Calculated properties

alpha-GeSe [Pnma], temperature: 600, bands: hse06, carriers: holes, doping: 19 by AMSET without the carriers' screening of phonons (r2SCAN's bands fitted to HSE06's, with spin-orbit coupling) → μh (AMSET, 600 K) 58 cm2/V·s, hole drift mobility along the second-best axis at T = 600 K from AMSET 74 cm2/V·s, polar optical phonon (POP) fraction of intrinsic hole scattering at 600 K 93 %, hole POP scattering rate at 600 K (undoped crystal) 72.1 per ps, AMSET-calculated mobility at 600 K for a hole concentration of 10¹⁹ cm⁻³ 50 cm2/V·s, p-type conductivity at p = 10¹⁹ cm⁻³ and 600 K (AMSET) 81 S/cm